Computed values

Within DFT-HSE06, SnCdAg$_{2}$SeS$_{3}$ (Cm) is found to have a conventional cell volume of 409.8 Å³ and a number of atoms in the cell of 16.